Simulation summary

We ran the bands' velocities (r2SCAN, with PBEsol's spin-orbit correction) on rhombohedral Pd3AuSb6Te2 (R-3) and found that its plasma energy ħω_p calculated with r2SCAN, including any SOC shift is 3.62 eV.
When Cu3Au-type LiAu3 is calculated with the bands' velocities (r2SCAN, with PBEsol's spin-orbit correction), the plasma energy ħω_p calculated with r2SCAN, including any SOC shift is 5.89 eV.